DFT results

Calculations on Sc3GeS2 in C2/m (spin-orbit: if heavy) with isotropic Eliashberg theory in r²SCAN yield an isotropic Eliashberg T_c (r2SCAN, SOC-corrected where applicable) of 0.0 K.